r2SCAN+rVV10 predicts that orthorhombic MgAl2Se4 (Pnma, No. 62) has a volume of the conventional unit cell (Z = 4) of 624.4 Å³.

r2SCAN+D3(BJ) gives trigonal TeAs2 (P-3m1, No. 164) a volume of the conventional unit cell of 222.2 Å³ and a number of formula units Z of 3.

PBEsol gives B1 SrTe a volume of the conventional unit cell of 288.3 Å³ and a number of atoms in the cell of 8.

r2SCAN+rVV10 predicts that monoclinic MgAs4 (P21/c, No. 14) has a volume of the conventional unit cell of 231.0 Å³ and a number of atoms in the cell of 10.